Zr₃Al₄O₁₂ (P4/nbm, tetragonal); r2SCAN; calculated VBM–CBM gap: 4.0 eV
Pb₄SSe₂Te (P2/m, monoclinic); vdW-DF-cx; calculated VBM–CBM gap: 0.2 eV
La3MoO7 (P212121); HSE06; calculated VBM–CBM gap: 2.0 eV
CdCl₂·2H₂O (C2/m, monoclinic); HSE06; calculated VBM–CBM gap: 5.2 eV
C₅H₇ClN₂O₃S (P2₁/c, monoclinic); HSE06; calculated VBM–CBM gap: 5.1 eV
V2PSe2 (R-3m); rev-vdW-DF2; calculated VBM–CBM gap: 0.0 eV
double perovskite MnCoY₂O₆; HSE06; calculated VBM–CBM gap: 2.6 eV
CdBi₂S₄ (C2/m, monoclinic); B3LYP; calculated VBM–CBM gap: 2.7 eV
Sn₂AuSr (Cmcm, orthorhombic), under uniaxial strain of +2% in the [100] direction, other dimensions fixed; vdW-DF-cx; calculated VBM–CBM gap: 0.0 eV
CdCr2VO6 (R3), +3% uniaxial strain along [11-20]; HSE06; calculated VBM–CBM gap: 2.4 eV
SnRb₂F₆ (P-3m1, trigonal); HSE06; calculated VBM–CBM gap: 7.9 eV
Co₁₅Nb₁₆Ge₁₆ (Pmm2, orthorhombic); r2SCAN; calculated VBM–CBM gap: 0.0 eV
La3Pd2Au3 (Cmcm), (010) surface, 10.5 Å film; HISS; calculated VBM–CBM gap: 0.0 eV
TaInO₄ (P1, triclinic); revPBE0; calculated VBM–CBM gap: 5.4 eV
SnC₂Si₁₃ (P-42m, tetragonal); HSE06; calculated VBM–CBM gap: 0.0 eV
Co₃YSi₂ (P6/mmm, hexagonal); r2SCAN; calculated VBM–CBM gap: 0.0 eV
Sr23HgZr4O32 (Cmmm), no spin; PBE0; calculated VBM–CBM gap: 4.2 eV
GaCo₅Ti₂B₂ (P4/mbm, tetragonal); r2SCAN; calculated VBM–CBM gap: 0.0 eV
SnAu₂Dy₂ (P4₂/mnm, tetragonal); HSE06 (remark: 4f levels left out); calculated VBM–CBM gap: 0.0 eV
CsLaMgBr6 (P-31c); HSE06; calculated VBM–CBM gap: 5.5 eV
CaSr₃Ba₂Te₆ (C2/m, monoclinic); r²SCAN+rVV10; calculated VBM–CBM gap: 1.9 eV
monoclinic Ag₂CO₃; evGW@r²SCAN; calculated VBM–CBM gap: 2.8 eV; vs measured: band gap = 2.5 eV (monoclinic)
Pt₂Pd₄La (I4/mmm, tetragonal); r2SCAN; calculated VBM–CBM gap: 0.0 eV
ZrGeO₄ (I4₁/amd, tetragonal), +0.5% biaxial strain parallel to (001); DD-r²SCANH; calculated VBM–CBM gap: 7.4 eV